DFT-r2SCAN gives hexagonal Ta4Rh3 in P6/mmm, #191 a wavelength (dip in reflectance) of 440 nm and a reflectance (dip in reflectance) of 59 %.
DFT-r2SCAN predicts that monoclinic MgPdSi2 in P21/m, #11 has a wavelength (dip in reflectance) of 660 nm and a reflectance (dip in reflectance) of 46 %.
DFT-r2SCAN predicts that rhombohedral Sc8AsP3Te4 in R-3m, #166 has a wavelength (dip in reflectance) of 480 nm and a reflectance (dip in reflectance) of 31 %.
DFT-r2SCAN predicts that monoclinic Mg3Zn2In2 in C2/m, #12 has a wavelength (dip in reflectance) of 720 nm and a reflectance (dip in reflectance) of 72 %.
DFT-r2SCAN predicts that Ca3Au4Al4 in Immm has a wavelength (dip in reflectance) of 420 nm and a reflectance (dip in reflectance) of 46 %.
DFT-r2SCAN gives orthorhombic SrLaAgAu in Amm2, #38 a wavelength (dip in reflectance) of 480 nm and a reflectance (dip in reflectance) of 46 %.
DFT-r2SCAN predicts that Heusler Ni2HfGa has a wavelength (dip in reflectance) of 460 nm and a reflectance (dip in reflectance) of 36 %.
DFT-r2SCAN predicts that MgPdAs in F-43m has a wavelength (dip in reflectance) of 540 nm and a reflectance (dip in reflectance) of 12 %.
DFT-r2SCAN predicts that cubic Sc2NiGa in Fm-3m, #225 has a wavelength (dip in reflectance) of 690 nm and a reflectance (dip in reflectance) of 36 %.
DFT-r2SCAN predicts that CaNiIrP2 in I-4m2 has a wavelength (dip in reflectance) of 430 nm and a reflectance (dip in reflectance) of 38 %.
r²SCAN+rVV10 gives monoclinic Sr3Sn2N2 in P21/m, #11 a wavelength (dip in reflectance) of 510 nm and a reflectance (dip in reflectance) of 29 %.
DFT-r2SCAN predicts that Ca2Ag4Ga3Sn in P-4m2 has a wavelength (dip in reflectance) of 410 nm and a reflectance (dip in reflectance) of 45 %.
DFT-r2SCAN gives Sc4AsTe3 in Cmmm a wavelength (dip in reflectance) of 460 nm and a reflectance (dip in reflectance) of 26 %.
DFT-r2SCAN predicts that Ni2SnBi in Pmmn has a wavelength (dip in reflectance) of 520 nm and a reflectance (dip in reflectance) of 51 %.
DFT-r2SCAN predicts that Sc2Zn6Si3 in P-62m has a wavelength (dip in reflectance) of 410 nm and a reflectance (dip in reflectance) of 54 %.
DFT-r2SCAN predicts that rhombohedral ordered SrMg1.5Cd0.5 in R-3m, #166 has a wavelength (dip in reflectance) of 390 nm and a reflectance (dip in reflectance) of 46 %.